## orthorhombic MnPd$_2$ in Pnma, No. 62
DFT-r2SCAN results
magnetic moment per formula unit: 0.00 μB

## tetragonal NaInSe$_2$ in I$\bar{4}$2d, No. 122
r²SCAN+rVV10 results
magnetic moment per formula unit: 0.00 μB

## orthorhombic SrV$_2$O$_5$ in Pmmn, No. 59
r²SCAN+U results
magnetic moment per formula unit: 0.00 μB

## Li4CaSeI4 in I4/mmm
DFT-r2SCAN results
magnetic moment per formula unit: 0.00 μB

## orthorhombic BaCu$_2$GaS$_4$ in Ama2, No. 40
DFT-PBE results
magnetic moment per formula unit: 0.00 μB

## trigonal Mg$_2$InC in P$\bar{3}$, No. 147
DFT-r2SCAN results
magnetic moment per formula unit: 0.00 μB

## double perovskite Ba$_2$CuWO$_6$
DFT-PBE results
remark: doubtful
magnetic moment per formula unit: 0.92 μB

## Mn2Pt3Ni2 in Cm
DFT-r2SCAN results
remark: another spin order may be lower
magnetic moment per formula unit: 10.46 μB

## orthorhombic Ta$_9$W in Cmmm, No. 65
DFT-r2SCAN results
magnetic moment per formula unit: 0.00 μB

## SrMnF6 in Fm-3m
r²SCAN+U results
magnetic moment per formula unit: 0.00 μB

## trigonal Al$_2$WO$_6$ in P$\bar{3}$1m, No. 162
DFT-r2SCAN results
magnetic moment per formula unit: 0.00 μB

## rhombohedral Mg$_3$MoO$_6$ in R3, No. 146
r²SCAN+U results
magnetic moment per formula unit: 0.00 μB

## tetragonal RbMnSe$_2$ in I$\bar{4}$m2, No. 119
DFT (LDA) results
magnetic moment per formula unit: 4.0 μB

## Heusler Mn$_2$VGa
DFT (LDA) results
magnetic moment per formula unit: 1.85 μB

## monoclinic NaAgGaAlO$_4$ in Pc, No. 7
r²SCAN+rVV10 results
magnetic moment per formula unit: 0.00 μB

## CoNb2Mo2S8 in Imm2
r²SCAN+rVV10 results
magnetic moment per formula unit: 0.00 μB

## Fe5Ag4Ni in Pmmm
DFT-HSE06 results
remark: another spin order may be lower
magnetic moment per formula unit: 16.54 μB

## Sc5Ga3 in P63/mcm
rVV10 results
magnetic moment per formula unit: 0.00 μB

## BaMg3Se4 in P-3m1
DFT-r2SCAN results
magnetic moment per formula unit: 0.00 μB

## tetragonal BaCrSb$_2$ in I4/mmm, No. 139
DFT-PBEsol results
magnetic moment per formula unit: 0.00 μB

## Hf4ReMnIr2 in R-3m
DFT-r2SCAN results
magnetic moment per formula unit: 0.00 μB

## monoclinic cobaltous fluoride in C2/m, No. 12
r²SCAN+U results
magnetic moment per formula unit: 0.00 μB

## rhombohedral CoCu$_4$Al$_2$ in R$\bar{3}$m, No. 166
DFT-PBEsol results
remark: another spin order may be lower
magnetic moment per formula unit: 0.6 μB

## Ca2N in P-3m1
r²SCAN+rVV10 results
magnetic moment per formula unit: 0.00 μB